Calculations on Cd₃Zn₂Se₄Te (Cm) with r2SCAN yield a Zn–neighbour distance averaged over the 4 closest atoms of 2.516 Å.